First-principles data

Crystal & Symmetry & Theory & Density of states within about 0.2 eV of the Fermi level [states/eV per atom] & Mean Fermi velocity [10⁵ m/s] & Drude plasma energy (mean over directions) [eV] & Drude plasma energy (in the basal plane) [eV] & Drude plasma energy (along c) [eV] & Resistivity times mean free path, ρλ (mean over directions) [10⁻¹⁶ Ω m²] \\
\hline
WMoCSi & No. 156 & AM05 & 0.348 & 4.412 & 4.035 & 3.627 & 4.747 & 15.19 \\